First-principles data

Formula & Space group & Theory & Result \\
\hline
monoclinic CaWB3 & P21/m, no. 11 & DFT-r2SCAN & imaginary part of the interband dielectric function at 0.5 eV 38; imaginary part of the interband dielectric function at 0.75 eV 39; imaginary part of the interband dielectric function at 1 eV 27; imaginary part of the interband dielectric function at 1.25 eV 18; imaginary part of the interband dielectric function at 1.5 eV 19; imaginary part of the interband dielectric function at 2 eV 18 \\
monoclinic Au3InGaSn & P21/m, no. 11 & DFT-r2SCAN & imaginary part of the interband dielectric function at 0.5 eV 163; imaginary part of the interband dielectric function at 0.75 eV 85; imaginary part of the interband dielectric function at 1 eV 60; imaginary part of the interband dielectric function at 1.25 eV 46; imaginary part of the interband dielectric function at 1.5 eV 38; imaginary part of the interband dielectric function at 2 eV 21 \\
Co4Al13 & C2/m & DFT-r2SCAN & imaginary part of the interband dielectric function at 0.5 eV 36; imaginary part of the interband dielectric function at 0.75 eV 21; imaginary part of the interband dielectric function at 1 eV 17; imaginary part of the interband dielectric function at 1.25 eV 21; imaginary part of the interband dielectric function at 1.5 eV 22; imaginary part of the interband dielectric function at 2 eV 22 \\
orthorhombic Sc4SbP2 & Cmcm, no. 63 & DFT-r2SCAN & imaginary part of the interband dielectric function at 3 eV 12; imaginary part of the interband dielectric function at 5 eV 8.6 \\
monoclinic Mg5Zn2 & C2/c, no. 15 & DFT-r2SCAN & imaginary part of the interband dielectric function at 3 eV 5.3; imaginary part of the interband dielectric function at 5 eV 1.0 \\
hexagonal LaPt2Au3 & P6/mmm, no. 191 & DFT-r2SCAN & imaginary part of the interband dielectric function at 3 eV 12; imaginary part of the interband dielectric function at 5 eV 6.2 \\
orthorhombic Nb3WMo8 & Immm, no. 71 & DFT-r2SCAN & imaginary part of the interband dielectric function at 0.5 eV 36; imaginary part of the interband dielectric function at 0.75 eV 26; imaginary part of the interband dielectric function at 1 eV 34; imaginary part of the interband dielectric function at 1.25 eV 37; imaginary part of the interband dielectric function at 1.5 eV 33; imaginary part of the interband dielectric function at 2 eV 25 \\
orthorhombic TiPd8Zn2 & Immm, no. 71 & DFT-r2SCAN & imaginary part of the interband dielectric function at 0.5 eV 77; imaginary part of the interband dielectric function at 0.75 eV 52; imaginary part of the interband dielectric function at 1 eV 35; imaginary part of the interband dielectric function at 1.25 eV 34; imaginary part of the interband dielectric function at 1.5 eV 34; imaginary part of the interband dielectric function at 2 eV 31 \\
tetragonal CoPtAl2 & P4/mmm, no. 123 & DFT-r2SCAN & imaginary part of the interband dielectric function at 0.5 eV 22; imaginary part of the interband dielectric function at 0.75 eV 18; imaginary part of the interband dielectric function at 1 eV 16; imaginary part of the interband dielectric function at 1.25 eV 10; imaginary part of the interband dielectric function at 1.5 eV 8.4; imaginary part of the interband dielectric function at 2 eV 9.1 \\
hexagonal LaPtGe & P-6m2, no. 187 & DFT-r2SCAN & imaginary part of the interband dielectric function at 0.5 eV 21; imaginary part of the interband dielectric function at 0.75 eV 22; imaginary part of the interband dielectric function at 1 eV 38; imaginary part of the interband dielectric function at 1.25 eV 33; imaginary part of the interband dielectric function at 1.5 eV 19; imaginary part of the interband dielectric function at 2 eV 8.8 \\
tetragonal TiCo2Ga5 & I4/mmm, no. 139 & DFT-r2SCAN & imaginary part of the interband dielectric function at 3 eV 15; imaginary part of the interband dielectric function at 5 eV 15 \\
orthorhombic ScMg2Al & Pmmm, no. 47 & DFT-r2SCAN & imaginary part of the interband dielectric function at 3 eV 12; imaginary part of the interband dielectric function at 5 eV 7.2 \\
BaGa3Al4 & P4/mmm & DFT-r2SCAN & imaginary part of the interband dielectric function at 0.5 eV 33; imaginary part of the interband dielectric function at 0.75 eV 33; imaginary part of the interband dielectric function at 1 eV 39; imaginary part of the interband dielectric function at 1.25 eV 50; imaginary part of the interband dielectric function at 1.5 eV 40; imaginary part of the interband dielectric function at 2 eV 25 \\
Co2Pt & Cmcm & DFT-r2SCAN & imaginary part of the interband dielectric function at 3 eV 15; imaginary part of the interband dielectric function at 5 eV 6.6 \\
monoclinic Sr4Mg3Rh2 & C2/m, no. 12 & DFT-r2SCAN & imaginary part of the interband dielectric function at 3 eV 7.0; imaginary part of the interband dielectric function at 5 eV 2.4 \\
tetragonal W8Ru & I4/mmm, no. 139 & DFT-r2SCAN & imaginary part of the interband dielectric function at 3 eV 21; imaginary part of the interband dielectric function at 5 eV 17 \\
Sc2Mn3Ru & P63/mmc & DFT-r2SCAN & imaginary part of the interband dielectric function at 0.5 eV 63; imaginary part of the interband dielectric function at 0.75 eV 57; imaginary part of the interband dielectric function at 1 eV 41; imaginary part of the interband dielectric function at 1.25 eV 37; imaginary part of the interband dielectric function at 1.5 eV 31; imaginary part of the interband dielectric function at 2 eV 23 \\
monoclinic Sr3Hf2ZrAs6 & C2/m, no. 12 & DFT-r2SCAN & imaginary part of the interband dielectric function at 0.5 eV 1.1; imaginary part of the interband dielectric function at 0.75 eV 0.34; imaginary part of the interband dielectric function at 1 eV 6.1; imaginary part of the interband dielectric function at 1.25 eV 20; imaginary part of the interband dielectric function at 1.5 eV 20; imaginary part of the interband dielectric function at 2 eV 14 \\
cubic Rh2CuIn & Fm-3m, no. 225 & DFT-r2SCAN & imaginary part of the interband dielectric function at 3 eV 10; imaginary part of the interband dielectric function at 5 eV 4.6 \\
monoclinic Au4Ga2Bi3 & C2/m, no. 12 & DFT-r2SCAN & imaginary part of the interband dielectric function at 0.5 eV 135; imaginary part of the interband dielectric function at 0.75 eV 87; imaginary part of the interband dielectric function at 1 eV 58; imaginary part of the interband dielectric function at 1.25 eV 45; imaginary part of the interband dielectric function at 1.5 eV 35; imaginary part of the interband dielectric function at 2 eV 27 \\
orthorhombic Mg6In5Bi & Cmmm, no. 65 & DFT-r2SCAN & imaginary part of the interband dielectric function at 0.5 eV 88; imaginary part of the interband dielectric function at 0.75 eV 64; imaginary part of the interband dielectric function at 1 eV 40; imaginary part of the interband dielectric function at 1.25 eV 22; imaginary part of the interband dielectric function at 1.5 eV 18; imaginary part of the interband dielectric function at 2 eV 19 \\
hexagonal Y3CuGa2Al3 & P-62m, no. 189 & DFT-r2SCAN & imaginary part of the interband dielectric function at 3 eV 15; imaginary part of the interband dielectric function at 5 eV 7.6 \\
rhombohedral Ba2Pd6BiAs & R-3m, no. 166 & DFT-r2SCAN & imaginary part of the interband dielectric function at 3 eV 7.9; imaginary part of the interband dielectric function at 5 eV 5.2 \\
In2BiSb & P-4m2 & r²SCAN+rVV10 & imaginary part of the interband dielectric function at 3 eV 10; imaginary part of the interband dielectric function at 5 eV 8.9 \\